Calculated properties

formula & symmetry & case & method & remark & result \\
\hline
ordered MgTe0.5Se0.5 & I-42d, #122 & Br substitutional on Se & HSE06 & further charges may be stable & transition level above valence band (+1/-1) 3.20 eV; transition level below conduction band (+1/-1) 0.07 eV \\
Br9Rb3Sb2 & P21/c, #14 & Br vacancy, site 4e at 0.18 0.7 0.61 & DD-RSH-CAM & - & transition level above valence band (+1/0) 2.08 eV; transition level below conduction band (+1/0) 1.51 eV; transition level above valence band (0/-1) 2.46 eV; transition level below conduction band (0/-1) 1.14 eV \\
GeS & P21/m, #11 & Ge antisite on the S site & r2SCAN+rVV10 with HSE06 band edges & further charges may be stable; The perfect crystal gains by a distortion that a defect or a carrier set off in another calculation, so it is probably unstable at 0 K, and these numbers are for the undistorted form & transition level above valence band (0/-1) 0.16 eV; transition level below conduction band (0/-1) 0.31 eV; transition level above valence band (-1/-2) 0.25 eV; transition level below conduction band (-1/-2) 0.22 eV \\
Sr3WO6 & R-3 & V on W's site, site 3a at 0 0 0 & HSE06 & further charges may be stable & transition level above valence band (+1/-1) 1.58 eV; transition level below conduction band (+1/-1) 3.15 eV; transition level above valence band (-1/-2) 3.52 eV; transition level below conduction band (-1/-2) 1.21 eV \\